indium niobium oxide (InNbO4) (C2/m), hydrogen interstitial defect (H_i)
functional: r²SCAN with HSE06 band edges
remark: further charges may be stable
(1+/0) thermodynamic transition level above the valence band edge: 4.08 eV
donor ionization energy (1+/0): 0.97 eV
acceptor ionization energy (0/1−): 4.26 eV
(0/1−) thermodynamic transition level below the conduction band edge: 0.80 eV

AlSiSe3 (P-31m), arsenic at the selenium position (As_Se)
functional: r²SCAN+rVV10 with HSE06 band edges
(1+/0) thermodynamic transition level above the valence band edge: 0.72 eV
donor ionization energy (1+/0): 1.79 eV
acceptor ionization energy (0/1−): 1.00 eV
(0/1−) thermodynamic transition level below the conduction band edge: 1.51 eV